YbPdSb [F-43m] by HISS -> unit-cell volume (Z = 4) 292.4 Å³, volume per atom 24.37 Å³
SnMnAs2 [Pna21] by PBEsol -> cell volume 401.0 Å³, number of formula units Z 4
AlIn2N3 [Cmc21] by PET-OMat-S (machine-learned potential) -> volume of the unit cell (24 atoms) 335.5 Å³
WAlC2 [P63/mmc] by r2SCAN -> volume of the unit cell 78.64 Å³, number of atoms in the cell 8, volume per atom 9.830 Å³
Be6Te5O [P31m] by PBEsol -> unit cell volume 225.2 Å³, number of formula units Z 1, volume per atom 18.77 Å³
Mn3Fe2IrSi6 [C2/m] by r²SCAN+rVV10 -> volume of the unit cell (Z = 2) 258.8 Å³, volume per atom 10.78 Å³
Mo2TiC2 [C2/c] by r²SCAN+rVV10 -> unit cell volume 232.4 Å³, number of atoms in the cell 20
C6H8N2O2 [P21/c] by rVV10 -> unit cell volume (36 atoms) 305.3 Å³
SnRhTiLi [F-43m] by r2SCAN -> volume of the conventional unit cell 246.7 Å³, number of formula units Z 4
In3Al2P2Sb3 [R3m] by r2SCAN -> cell volume V (hexagonal axes) 866.7 Å³, number of formula units Z 3
Cs16SF15 [Fm-3m] by r2SCAN -> unit cell volume (128 atoms) 3212 Å³
W3MoTe8 [Pm] by PBE+D3(BJ) -> volume of the unit cell (12 atoms) 295.1 Å³, volume per atom 24.59 Å³